Simulation summary

orthorhombic Pb$_{2}$AlO$_{2}$(AsO$_{4}$) (Pmn2$_{1}$) / r2SCAN / conventional cell volume 328.2 Å³ / number of atoms in the cell 20
Nb$_{2}$CSb MAX phase / PET-OMAD-S (machine-learned potential) / conventional cell volume 124.6 Å³ / number of formula units Z 2 / volume per atom 15.57 Å³
monoclinic WMoSe$_{4}$ (Cm) / GFN1-xTB (tight binding) (remark: doubtful: it relaxed to a cell whose proportions differ from the given one's by over 8%) / conventional cell volume (12 atoms) 230.6 Å³ / volume per atom 19.22 Å³
Li2CuGaAl2Ge6N12 (Pc) / r2SCAN / conventional cell volume (48 atoms) 522.7 Å³
BaTiO3 (Amm2) / PBEsol / conventional cell volume (Z = 2) 127.9 Å³
monoclinic LaScTaNbO$_{8}$ (Cm) / SevenNet-l3i5 (machine-learned potential) / conventional cell volume 336.2 Å³ / number of atoms in the cell 24
tetragonal PtGe$_{2}$O$_{6}$ (P4$_{2}$/mnm) / r2SCAN+rVV10 / conventional cell volume 176.0 Å³ / number of atoms in the cell 18
Ti3VGe4Si4 (Imm2) / revTPSS / conventional cell volume 346.5 Å³ / number of atoms in the cell 24